Cd2Hg2SeS3 (Cm) | SevenNet-0+D3(BJ) (machine-learned potential) | unit cell volume (16 atoms): 424.2 Å³ | volume per atom: 26.51 Å³
Nb1 Te4 W1 (#31) | PBE+D3(BJ) | cell volume (12 atoms): 298.2 Å³
Sr2Ir3Rh (R-3m) | vdW-DF-cx | volume of the conventional unit cell (hexagonal axes): 336.8 Å³ | number of formula units Z: 3
Cr1 O3 Pb1 (#221) | PET-OMat-S (machine-learned potential) (remark: not the ground state) | unit-cell volume (Z = 1): 59.54 Å³